| Formula | Symmetry | Functional | Result |
|---|---|---|---|
| O10Se2Zn2 | P2_1/c | r²SCAN | unit cell volume 407.1 Å³; number of atoms in the cell 28 |
| CsLiSnN2 | P-4m2 | PET-OMat-S (machine-learned potential) | unit cell volume 99.08 Å³; number of formula units Z 1; volume per atom 19.82 Å³ |
| LaNbO6Pb2 | C2/m | r²SCAN | unit-cell volume 311.3 Å³; number of atoms in the cell 20; volume per atom 15.57 Å³ |
| Ag3CsS2 | C2/m | GGA-PBEsol | volume of the conventional unit cell (Z = 4) 555.1 Å³ |